DFT results

r²SCAN predicts that SrLaGaO4 [I4mm] has a cell volume V of 186.3 Å³ and a number of formula units Z of 2. r²SCAN gives A15 Ti3Ir [Pm-3n] a cell volume V of 124.7 Å³, a number of formula units Z of 2 and a volume per atom of 15.58 Å³. r²SCAN+D3(BJ) predicts that AgCuGa4 [P4/mmm] has a unit cell volume (6 atoms) of 102.7 Å³. r²SCAN predicts that Cd2 S3 Se3 Zn4 [Cm] has a unit cell volume of 551.3 Å³ and a number of formula units Z of 2. r²SCAN+rVV10 gives As1 B1 F6 [P6_3/mmc] a unit-cell volume (Z = 2) of 241.3 Å³. r²SCAN gives In2 N3 Y1 [Pmn2_1] a unit-cell volume of 554.8 Å³ and a number of atoms in the cell of 36. optB86b-vdW predicts that Pd1 Pt1 Sc1 Y1 [F-43m] has a cell volume V of 309.5 Å³ and a number of atoms in the cell of 16. revTPSS predicts that Al3 Fe1 Tc2 [Pmmm] has a unit cell volume of 80.70 Å³ and a number of atoms in the cell of 6. PET-OMAD-S (machine-learned potential) predicts that Cd1 S2 Zn1 [P3m1] has a unit cell volume (4 atoms) of 87.59 Å³. HSE06 predicts that Al5 Ta3 [Fmm2] has a volume of the unit cell (32 atoms) of 534.1 Å³. LDA gives Br3 H3 S3 Ti1 Zr2 [Cm] a unit cell volume of 385.6 Å³ and a number of atoms in the cell of 24. PBE predicts that bcc Ru has a unit cell volume of 28.46 Å³ and a number of atoms in the cell of 2.